DFT results

With r2SCAN+U, we obtain for NbTaCrO6 (P42nm, #102) a mean Bader charge (Cr) of 1.90 e, a mean Bader charge (Ta) of 2.99 e, a mean Bader charge (Nb) of 2.63 e and a mean Bader charge (O) of -1.25 e. Calculations on C16H12ClNO3 (P-1) with r2SCAN+rVV10 yield a mean Bader charge (C) of 0.21 e, a mean Bader charge (H) of 0.16 e, a mean Bader charge (O) of -1.20 e, a mean Bader charge (N) of -1.37 e and a mean Bader charge (Cl) of -0.25 e. Calculations on ThCaRb2Te4 (P2/m, #10) with r2SCAN+rVV10 yield a mean Bader charge (Rb) of 0.78 e, a mean Bader charge (Ca) of 1.48 e, a mean Bader charge (Th) of 2.09 e and a mean Bader charge (Te) of -1.28 e. With r²SCAN, we obtain for InWTi2 (P4/mmm, #123) a mean Bader charge (Ti) of 1.14 e, a mean Bader charge (W) of -1.42 e and a mean Bader charge (In) of -0.85 e. With r²SCAN, we obtain for CaMg2Zn (Cmcm) a mean Bader charge (Ca) of 1.30 e, a mean Bader charge (Mg) of 0.77 e and a mean Bader charge (Zn) of -2.85 e. With r2SCAN+rVV10, we obtain for SiCl3F (Pnma, #62) a mean Bader charge (Si) of 3.12 e, a mean Bader charge (Cl) of -0.75 e and a mean Bader charge (F) of -0.87 e. With r²SCAN, we obtain for Sc5Cu2Te (I4/mcm) a mean Bader charge (Sc) of 1.32 e, a mean Bader charge (Cu) of -2.21 e and a mean Bader charge (Te) of -1.90 e. Calculations on CuIr2Ni2 (P-1, #2) with r²SCAN yield a mean Bader charge (Ni) of 0.19 e, a mean Bader charge (Ir) of -0.28 e and a mean Bader charge (Cu) of 0.18 e. With r²SCAN, we obtain for Pt12PdCo3 (P4/mmm, #123) a mean Bader charge (Co) of 0.79 e, a mean Bader charge (Pd) of 0.16 e and a mean Bader charge (Pt) of -0.21 e. Calculations on BeZnI4 (I222, #23) with r2SCAN+rVV10 yield a mean Bader charge (Zn) of 0.82 e, a mean Bader charge (Be) of 1.62 e and a mean Bader charge (I) of -0.61 e. Calculations on RbK2BiCl6 (R3) with r2SCAN+rVV10 yield a mean Bader charge (Rb) of 0.87 e, a mean Bader charge (K) of 0.87 e, a mean Bader charge (Bi) of 1.77 e and a mean Bader charge (Cl) of -0.73 e. With r²SCAN, we obtain for Sc4MgCaO8 (R3m, #160) a mean Bader charge (Ca) of 1.52 e, a mean Bader charge (Mg) of 1.75 e, a mean Bader charge (Sc) of 2.07 e and a mean Bader charge (O) of -1.45 e. With r2SCAN+rVV10, we obtain for ZrY4Sb5 (I4/m, #87) a mean Bader charge (Y) of 1.70 e, a mean Bader charge (Zr) of 1.61 e and a mean Bader charge (Sb) of -1.69 e. Calculations on Al2In5Sc4 (P2/m, #10) with r²SCAN yield a mean Bader charge (Sc) of 1.33 e, a mean Bader charge (In) of -0.79 e and a mean Bader charge (Al) of -0.70 e. With r²SCAN, we obtain for CaFrH3 (Pm-3m, #221) a mean Bader charge (Fr) of 0.75 e, a mean Bader charge (Ca) of 1.52 e and a mean Bader charge (H) of -0.76 e. Calculations on Ba10As4O3 (I4/mmm, #139) with r2SCAN+rVV10 yield a mean Bader charge (Ba) of 1.22 e, a mean Bader charge (As) of -1.94 e and a mean Bader charge (O) of -1.49 e.